Computed values

cubic ordered BeTe₀.₇₅Se₀.₂₅ in P4̄3m; rSCAN; enthalpy of mixing ΔH_mix from the F4̄3m end members BeTe and BeSe 30.10 meV per atom